Simulation summary

We ran DFT (LDA) on NaAsS2 (Pm) (remark: doubtful: it includes the strain energy of another functional's geometry) and found that its enthalpy of formation is -0.65 eV per atom. When SbF4 (P21/c) is calculated with r2SCAN+rVV10, the mean Bader basin volume V_Bader of Sb is 12.3 Å^3 and the mean Bader basin volume V_Bader of F is 15.0 Å^3. We ran DFT (r2SCAN) on intermetallic Sr2ZnIn (Fm-3m) and found that its λ at the reflectance dip is 660 nm and its R at the reflectance dip is 55 %. When the (001) surface of Pd5TlAs (P4/mmm) (ending in 2 Pd over As) is calculated with DFT (r2SCAN), the vacuum work function is 5.01 eV.